DFT results

According to hybrid DFT (HSE06), a missing B atom in Lu3B5O12 (Pmna, #53) (crystallographic site 8i, (x, y, z) = (0.2, 0.47, 0.85)) (remark: further charges may be stable) has a trap level E_t − E_v (+3/+1) of 0.25 eV, a trap depth E_c − E_t (+3/+1) of 6.92 eV, a trap level E_t − E_v (+1/−1) of 1.63 eV, a trap depth E_c − E_t (+1/−1) of 5.54 eV, a trap level E_t − E_v (−1/−2) of 1.97 eV and a trap depth E_c − E_t (−1/−2) of 5.20 eV.
At the hybrid DFT (HSE06) level, a defect pair of a substitutional C atom and a substitutional P atom in diamond cubic Si shows a trap level E_t − E_v (+1/0) of 0.63 eV, a trap depth E_c − E_t (+1/0) of 0.51 eV, a trap level E_t − E_v (0/−1) of 0.86 eV and a trap depth E_c − E_t (0/−1) of 0.28 eV.
At the hybrid DFT (HSE06) level, interstitial Se in ordered ZnTe0.5Se0.5 (Cm, #8) shows a trap level E_t − E_v (+2/0) of 0.27 eV and a trap depth E_c − E_t (+2/0) of 1.83 eV.
At the r²SCAN with HSE06 band edges level, S on the Ga site in chalcopyrite AgGaS2 (I-42d, #122) shows a trap level E_t − E_v (+1/0) of 0.57 eV, a trap depth E_c − E_t (+1/0) of 1.68 eV, a trap level E_t − E_v (0/−1) of 1.11 eV and a trap depth E_c − E_t (0/−1) of 1.13 eV.